Calculated properties

At the BEEF-vdW, on RPBE's structures level, the (301) surface of Pt8Ge (I4/mmm) shows an energy of adsorption E$_{ad}$ of hydrogen at the BEEF-vdW level of -0.26 eV, an OOH adsorption energy (BEEF-vdW) of 3.73 eV and a BEEF-vdW adsorption energy difference E$_{ads}$(H) − E$_{ads}$(OOH) of -3.99 eV.